Computed values

Q: What does MACE-MPA-0 (machine-learned potential) give for Cd2Hg3S4Se in Imm2?
A: The cell volume is 551.2 Å³, the number of atoms in the cell is 20 and the volume per atom is 27.56 Å³.

Q: What does PBEsol+SOC give for vacancy-ordered double perovskite Rb2TiCl6 in Fm-3m, cubic?
A: The cell volume is 972.1 Å³ and the number of formula units Z is 4.

Q: What does PET-OMat-S (machine-learned potential) give for C14 ZrMn2 in P63/mmc?
A: The cell volume (Z = 4) is 172.3 Å³ and the volume per atom is 14.36 Å³.

Q: What does r²SCAN give for ordered Mo4Ga1.25Al1.75B4 in Cmm2, orthorhombic?
A: The cell volume is 997.0 Å³, the number of atoms in the cell is 88 and the volume per atom is 11.33 Å³.

Task: estimate the SevenNet-l3i5 (machine-learned potential) result for PbBi2Ta2O9 in I4/mmm, tetragonal.
Answer: cell volume 391.3 Å³ and number of formula units Z 2

Q: What does PET-OMat-S (machine-learned potential) give for MgMn6Al2GaAs3 in P-6m2, hexagonal?
A: The cell volume is 186.6 Å³ and the number of atoms in the cell is 13.

Q: What does r2SCAN+rVV10 give for RbRh2As2 in I4/mmm, tetragonal?
A: The cell volume is 220.9 Å³, the number of formula units Z is 2 and the volume per atom is 22.09 Å³.

Q: What does PBEsol give for AgAlO2 in Pna21?
A: The cell volume is 202.6 Å³ and the number of formula units Z is 4.

Task: estimate the PBE result for NiAs-type BiRh in P63/mmc, hexagonal.
Answer: cell volume 86.47 Å³ and number of formula units Z 2

Q: What does r2SCAN+D3(BJ) give for Nb4TiN5 in I4/mmm?
A: The cell volume (20 atoms) is 207.8 Å³.

Q: What does r²SCAN give for SrMgMn3Te5 in C2221, orthorhombic?
A: The cell volume is 1106 Å³ and the number of formula units Z is 4.

Task: estimate the rev-vdW-DF2 result for orthorhombic PdS2 (remark: doubtful: it relaxed to a cell whose proportions differ from the given one's by over 8%).
Answer: cell volume (Z = 4) 217.3 Å³

Task: estimate the PBEsol result for Y3WHf3N8 in R-3m, rhombohedral.
Answer: cell volume (hexagonal axes, Z = 3) 578.3 Å³

Q: What does PBEsol0+SOC give for Hg5S2Se3 in R3m, rhombohedral?
A: The cell volume (hexagonal axes) is 798.7 Å³ and the number of formula units Z is 3.

Task: estimate the HSE06 result for In2GaBP4 in Pmm2.
Answer: cell volume 161.9 Å³, number of formula units Z 1 and volume per atom 20.23 Å³

Q: What does PBE+rVV10L give for PdNi3Ge2Si2 in Pm?
A: The cell volume (Z = 1) is 109.0 Å³ and the volume per atom is 13.62 Å³.

Task: estimate the PBE+D3(BJ) result for Sb2OSe2 in P4/nmm, tetragonal.
Answer: cell volume (Z = 2) 218.0 Å³ and volume per atom 21.80 Å³

Task: estimate the PET-OMat-S+D3(BJ) (machine-learned potential) result for K2Te in Fm-3m.
Answer: cell volume (12 atoms) 528.6 Å³

Q: What does r2SCAN+rVV10 give for Bi3SnO7 in C2221?
A: The cell volume (44 atoms) is 636.7 Å³ and the volume per atom is 14.47 Å³.

Task: estimate the r2SCAN+rVV10 result for Na2PdSe2 in Immm, orthorhombic.
Answer: cell volume (Z = 2) 217.4 Å³

Task: estimate the r²SCAN result for La2NiSn3 in Pmm2, orthorhombic.
Answer: cell volume (Z = 1) 162.8 Å³

Task: estimate the HSE06 result for BaCdGa2Al in I-4m2, tetragonal.
Answer: cell volume (10 atoms) 238.5 Å³

Q: What does r²SCAN give for ordered Na0.5Li1.5Ge in Pnma, orthorhombic?
A: The cell volume is 433.4 Å³, the number of atoms in the cell is 24 and the volume per atom is 18.06 Å³.

Task: estimate the rev-vdW-DF2 result for BeTe in P4/nmm.
Answer: cell volume 93.99 Å³ and number of formula units Z 2

Task: estimate the r²SCAN result for PdCu2Zn in P4/mmm, tetragonal.
Answer: cell volume (4 atoms) 51.04 Å³

Task: estimate the PET-OMAD-S (machine-learned potential) result for Pd2Au2Sn in I4/mmm.
Answer: cell volume 166.4 Å³ and number of atoms in the cell 10

Task: estimate the SG4 result for Ca2PtNi3 in R-3m, rhombohedral.
Answer: cell volume (hexagonal axes, 18 atoms) 282.8 Å³

Q: What does r²SCAN give for Ag15In4Ga in P4/mmm?
A: The cell volume is 361.6 Å³, the number of formula units Z is 1 and the volume per atom is 18.08 Å³.

Task: estimate the LDA result for BaSO4 in I41/amd, tetragonal.
Answer: cell volume 369.5 Å³ and number of formula units Z 4

Task: estimate the HSE06 result for Li2Ga2O(BO3)2 in C2, monoclinic.
Answer: cell volume 315.4 Å³ and number of atoms in the cell 26

Task: estimate the r²SCAN result for matlockite-type CaHBr.
Answer: cell volume 121.0 Å³ and number of atoms in the cell 6

Task: estimate the r2SCAN+U result for Ca3CoScO6 in R-3c, rhombohedral.
Answer: cell volume (hexagonal axes) 761.6 Å³, number of atoms in the cell 66 and volume per atom 11.54 Å³